First-principles data

Within HSE06+SOC, GaAs0.0625Sb0.9375/AlAs on Al0.375Ga0.625As0.5625Sb0.4375(110) is found to have a conduction band lineup (second layer measured from the first layer) of 0.0792 eV, a valence band lineup (first layer measured from the second layer) of 1.36 eV, a theoretical band gap Eg of the first layer of 0.384 eV and a theoretical band gap Eg of the second layer of 1.83 eV. Within HSE06+SOC, In0.4375Al0.5625As/In0.25Al0.75As0.875Sb0.125 on InP(001) is found to have a conduction band lineup (second layer measured from the first layer) of 0.233 eV, a valence band lineup (first layer measured from the second layer) of -0.106 eV, a theoretical band gap Eg of the first layer of 1.528 eV and a theoretical band gap Eg of the second layer of 1.655 eV. BaZrO3/Sr0.5Pb0.5Zr0.25Hf0.75O3 (substrate: Sr0.5Pb0.5Zr0.25Hf0.75O3(001)) was studied in a dielectric-dependent hybrid+SOC (remark: this method failed a lab check: barrier for electrons), where its conduction band lineup (second layer measured from the first layer) equals 0.150 eV. GaPSb (Sb content 31.25%)/AlGaAs (Al content 81.25%) (substrate: GaP0.6875Sb0.3125(001)) was studied in HSE06+SOC, where its conduction band lineup (second layer measured from the first layer) equals -0.138 eV, its valence band lineup (first layer measured from the second layer) equals 0.631 eV, its theoretical band gap Eg of the first layer equals 1.466 eV and its theoretical band gap Eg of the second layer equals 1.959 eV. Si0.71875Ge0.28125/Si on Si0.25Ge0.75(110) was studied in HSE06+SOC, where its conduction band lineup (second layer measured from the first layer) equals -0.161 eV, its valence band lineup (first layer measured from the second layer) equals 0.147 eV, its theoretical band gap Eg of the first layer equals 0.923 eV and its theoretical band gap Eg of the second layer equals 0.909 eV. Within HSE06+SOC, AlSb/In0.3125Al0.6875As0.25Sb0.75 (substrate: GaSb(001)) is found to have a conduction band lineup (second layer measured from the first layer) of -0.111 eV, a valence band lineup (first layer measured from the second layer) of -0.053 eV, a theoretical band gap Eg of the first layer of 1.456 eV and a theoretical band gap Eg of the second layer of 1.292 eV. HgMgS (Hg content 12.5%)/MgS (substrate: GaAs(001)) was studied in HSE06+SOC, where its conduction band lineup (second layer measured from the first layer) equals 0.713 eV, its valence band lineup (first layer measured from the second layer) equals 0.406 eV, its theoretical band gap Eg of the first layer equals 3.415 eV and its theoretical band gap Eg of the second layer equals 4.534 eV. Al0.8125Ga0.1875Sb/InAs0.6875Sb0.3125 on InAs0.6875Sb0.3125(001) was studied in HSE06+SOC, where its conduction band lineup (second layer measured from the first layer) equals -1.288 eV and its theoretical band gap Eg of the first layer equals 1.315 eV. Within HSE06+SOC, InAlP (In content 12.5%)/AlGaAs (Al content 37.5%) (substrate: GaAs(001)) is found to have a conduction band lineup (second layer measured from the first layer) of 0.506 eV, a valence band lineup (first layer measured from the second layer) of -0.643 eV, a theoretical band gap Eg of the first layer of 1.949 eV and a theoretical band gap Eg of the second layer of 1.812 eV. Within HSE06+SOC, GaAs/In0.375Ga0.625As0.4375P0.5625 (substrate: GaAs(001)) is found to have a conduction band lineup (second layer measured from the first layer) of -0.008 eV, a valence band lineup (first layer measured from the second layer) of 0.180 eV, a theoretical band gap Eg of the first layer of 1.304 eV and a theoretical band gap Eg of the second layer of 1.476 eV. InAlP (In content 62.5%)/In0.1875Ga0.8125As0.3125P0.6875 (substrate: GaAs(001)) was studied in HSE06+SOC, where its conduction band lineup (second layer measured from the first layer) equals -0.076 eV, its valence band lineup (first layer measured from the second layer) equals -0.366 eV, its theoretical band gap Eg of the first layer equals 2.185 eV and its theoretical band gap Eg of the second layer equals 1.743 eV.